Computed values

| compound | symmetry | case | method | remark | result |
|---|---|---|---|---|---|
| orthorhombic Sr3WN4 | Pmn21, no. 31 | holes | r²SCAN + SOC | - | thermopower S with 1e+18 carriers/cm³ at 600 K 736 μV/K; thermopower S with 1e+19 carriers/cm³ at 600 K 538 μV/K; thermopower S with 1e+20 carriers/cm³ at 600 K 343 μV/K; thermopower S with 1e+21 carriers/cm³ at 600 K 172 μV/K |
| tetragonal Zr3GeO8 | I-42m, no. 121 | holes | r²SCAN + SOC | - | thermopower S with 1e+18 carriers/cm³ at 600 K 815 μV/K; thermopower S with 1e+19 carriers/cm³ at 600 K 616 μV/K; thermopower S with 1e+20 carriers/cm³ at 600 K 419 μV/K; thermopower S with 1e+21 carriers/cm³ at 600 K 230 μV/K |
| orthorhombic CuNbS3 | Pnma, no. 62 | holes | r²SCAN + SOC | The undoped crystal's own electrons and holes change the coefficient by 10 μV/K or more up to 10¹⁹ per cm³ at 600 K and up to 10²⁰ at 900 K, and the second set's often at heavier doping and lower temperature too. Those values hang on the gap, and on giving electrons and holes the same relaxation time. r2SCAN usually makes a gap too narrow | thermopower S with 1e+18 carriers/cm³ at 600 K 187 μV/K; thermopower S with 1e+19 carriers/cm³ at 600 K 436 μV/K; thermopower S with 1e+20 carriers/cm³ at 600 K 297 μV/K; thermopower S with 1e+21 carriers/cm³ at 600 K 123 μV/K |
| cubic Bi4Ge3O12 | I-43d, no. 220 | electrons | r²SCAN + SOC | - | thermopower S with 1e+18 carriers/cm³ at 600 K -728 μV/K; thermopower S with 1e+19 carriers/cm³ at 600 K -529 μV/K; thermopower S with 1e+20 carriers/cm³ at 600 K -331 μV/K; thermopower S with 1e+21 carriers/cm³ at 600 K -132 μV/K |
| rhombohedral Sn3TeS8 | R-3m, no. 166 | holes | r²SCAN + SOC | The undoped crystal's own electrons and holes change the coefficient by 10 μV/K or more up to 10¹⁹ per cm³ at 600 K and up to 10¹⁹ at 900 K, and the second set's often at heavier doping and lower temperature too. Those values, of which some even have their sign reversed, hang on the gap, and on giving electrons and holes the same relaxation time. r2SCAN usually makes a gap too narrow. HSE06 gives these bands a gap of 0.96 eV | thermopower S with 1e+18 carriers/cm³ at 600 K 254 μV/K; thermopower S with 1e+19 carriers/cm³ at 600 K 493 μV/K; thermopower S with 1e+20 carriers/cm³ at 600 K 305 μV/K; thermopower S with 1e+21 carriers/cm³ at 600 K 109 μV/K |
| orthorhombic Ba2YInTe5 | Cmc21, no. 36 | holes | HSE06 + SOC | - | thermopower S with 1e+18 carriers/cm³ at 600 K 559 μV/K; thermopower S with 1e+19 carriers/cm³ at 600 K 364 μV/K; thermopower S with 1e+20 carriers/cm³ at 600 K 183 μV/K; thermopower S with 1e+21 carriers/cm³ at 600 K 46 μV/K |
| monoclinic Cd2OS | Cm, no. 8 | electrons | HSE06 + SOC | - | thermopower S with 1e+18 carriers/cm³ at 600 K -348 μV/K; thermopower S with 1e+19 carriers/cm³ at 600 K -166 μV/K; thermopower S with 1e+20 carriers/cm³ at 600 K -52 μV/K |
| Sn2TeSe6 | C2/m | electrons | r²SCAN + SOC | The undoped crystal's own electrons and holes change the coefficient by 10 μV/K or more up to 10¹⁹ per cm³ at 600 K and up to 10²⁰ at 900 K, and the second set's often at heavier doping and lower temperature too. Those values hang on the gap, and on giving electrons and holes the same relaxation time. r2SCAN usually makes a gap too narrow. HSE06 gives these bands a gap of 0.58 eV | thermopower S with 1e+18 carriers/cm³ at 600 K -136 μV/K; thermopower S with 1e+19 carriers/cm³ at 600 K -319 μV/K; thermopower S with 1e+20 carriers/cm³ at 600 K -194 μV/K; thermopower S with 1e+21 carriers/cm³ at 600 K -59 μV/K |
| monoclinic La2ZnTiO6 | P21/c, no. 14 | holes | HSE06 + SOC | - | thermopower S with 1e+18 carriers/cm³ at 600 K 731 μV/K; thermopower S with 1e+19 carriers/cm³ at 600 K 533 μV/K; thermopower S with 1e+20 carriers/cm³ at 600 K 342 μV/K; thermopower S with 1e+21 carriers/cm³ at 600 K 177 μV/K |
| triclinic H5As3O10 | P-1, no. 2 | electrons | r²SCAN + SOC | - | thermopower S with 1e+18 carriers/cm³ at 600 K -506 μV/K; thermopower S with 1e+19 carriers/cm³ at 600 K -310 μV/K; thermopower S with 1e+20 carriers/cm³ at 600 K -134 μV/K |
| LaBO3 | Pnma | electrons | r²SCAN + SOC | The electrons are so heavy that they may hop rather than move in bands, which the calculation assumes | thermopower S with 1e+18 carriers/cm³ at 600 K -868 μV/K; thermopower S with 1e+19 carriers/cm³ at 600 K -670 μV/K; thermopower S with 1e+20 carriers/cm³ at 600 K -471 μV/K; thermopower S with 1e+21 carriers/cm³ at 600 K -273 μV/K |
| monoclinic Cu2Te2Se5 | C2/m, no. 12 | electrons | r²SCAN + SOC | The undoped crystal's own electrons and holes change the coefficient by 10 μV/K or more up to 10²⁰ per cm³ at 300 K, up to 10²¹ at 600 K and up to 10²¹ at 900 K, and the second set's often at heavier doping and lower temperature too. Those values, of which some even have their sign reversed, hang on the overlap, and on giving electrons and holes the same relaxation time. r2SCAN can close a real gap | thermopower S with 1e+18 carriers/cm³ at 600 K 15 μV/K; thermopower S with 1e+19 carriers/cm³ at 600 K 14 μV/K; thermopower S with 1e+20 carriers/cm³ at 600 K 5 μV/K; thermopower S with 1e+21 carriers/cm³ at 600 K -45 μV/K |
| rock-salt RbBr | Fm-3m | holes | HSE06 + SOC | - | thermopower S with 1e+18 carriers/cm³ at 600 K 777 μV/K; thermopower S with 1e+19 carriers/cm³ at 600 K 579 μV/K; thermopower S with 1e+20 carriers/cm³ at 600 K 382 μV/K; thermopower S with 1e+21 carriers/cm³ at 600 K 196 μV/K |
| triclinic Bi2O(SO4)2 | P-1, no. 2 | electrons | r²SCAN + SOC | The electrons are so heavy that they may hop rather than move in bands, which the calculation assumes | thermopower S with 1e+18 carriers/cm³ at 600 K -692 μV/K; thermopower S with 1e+19 carriers/cm³ at 600 K -493 μV/K; thermopower S with 1e+20 carriers/cm³ at 600 K -294 μV/K; thermopower S with 1e+21 carriers/cm³ at 600 K -82 μV/K |
| trigonal Ag2InAlO4 | P-3m1, no. 164 | electrons | r²SCAN + SOC | The undoped crystal's own electrons and holes change the coefficient by 10 μV/K or more up to 10¹⁸ per cm³ at 900 K, and the second set's often at heavier doping and lower temperature too. Those values hang on the gap, and on giving electrons and holes the same relaxation time. r2SCAN usually makes a gap too narrow. HSE06 gives these bands a gap of 2.03 eV | thermopower S with 1e+18 carriers/cm³ at 600 K -466 μV/K; thermopower S with 1e+19 carriers/cm³ at 600 K -272 μV/K; thermopower S with 1e+20 carriers/cm³ at 600 K -105 μV/K |
| tetragonal AgAuGa2Te4 | I-4, no. 82 | electrons | r²SCAN + SOC | The undoped crystal's own electrons and holes change the coefficient by 10 μV/K or more up to 10¹⁸ per cm³ at 600 K and up to 10¹⁸ at 900 K, and the second set's often at heavier doping and lower temperature too. Those values hang on the gap, and on giving electrons and holes the same relaxation time. r2SCAN usually makes a gap too narrow. HSE06 gives these bands a gap of 0.58 eV | thermopower S with 1e+18 carriers/cm³ at 600 K -146 μV/K; thermopower S with 1e+19 carriers/cm³ at 600 K -84 μV/K |